Calculated properties

Q: What does DFT (PBE) give for tetragonal KBiF₆ (potassium hexafluorobismuthate(V)) (P4₂/mcm)?
A: The total magnetic moment per formula unit is 0.00 μB.

Task: estimate the DFT (r2SCAN) result for hexagonal TiWP₂ (P6₃/mmc).
Answer: total magnetic moment per formula unit 0.00 μB

Task: estimate the DFT (r2SCAN) result for monoclinic ScS₂ (C2/m).
Answer: total magnetic moment per formula unit 0.00 μB

Q: What does r2SCAN+rVV10 give for hexagonal RbHgAs (P6₃/mmc)?
A: The total magnetic moment per formula unit is 0.00 μB.

Q: What does DFT (r2SCAN) give for trigonal Pb₃Ru₃O₁₀ (P3̄m1)?
A: The total magnetic moment per formula unit is 0.00 μB.

Q: What does DFT (r2SCAN) give for orthorhombic Ag₂Nb₃TeS₆ (Amm2)?
A: The total magnetic moment per formula unit is 0.00 μB.

Task: estimate the rev-vdW-DF2 result for trigonal Er₂NCl₂ (P3̄m1) (remark: 4f moments left out).
Answer: total magnetic moment per formula unit 0.00 μB

Task: estimate the DFT (r2SCAN) result for V2CrMn (Fm-3m).
Answer: total magnetic moment per formula unit 0.6 μB